Simulation summary

| crystal | symmetry | theory | remark | result |
|---|---|---|---|---|
| hexagonal NiIr₅ | #187 | vdW-DF-cx | - | conventional cell volume (Z = 1) 82.46 Å³ |
| monoclinic ordered Sr₀.₅Ca₀.₅O₂ | #12 | r2SCAN+D4 | doubtful: it relaxed to a cell whose proportions differ from the given one's by over 8% | conventional cell volume (12 atoms) 163.0 Å³ |
| tetragonal tungsten semicarbide (W₂C) | #140 | HSE | - | conventional cell volume (12 atoms) 141.5 Å³ |
| monoclinic TaW₃SSe₇ | #8 | r2SCAN+D3(BJ) | - | conventional cell volume (Z = 2) 493.4 Å³; volume per atom 20.56 Å³ |
| Be4Zn3CdS2Te6 | Fmm2 | r²SCAN | - | conventional cell volume (64 atoms) 1531 Å³ |
| Mn4SSe3 | Cm | MACE-MPA-0 (machine-learned potential) | not the ground state | conventional cell volume 413.4 Å³; number of formula units Z 2 |
| BaSrZr2O6 | Amm2 | PET-MAD-S 1.6+D3(BJ) (machine-learned potential) | - | conventional cell volume 286.3 Å³; number of formula units Z 2 |
| SrGaTlS4 | P4/nbm | r2SCAN+D3(BJ)-ATM+SOC | - | conventional cell volume 343.1 Å³; number of atoms in the cell 14 |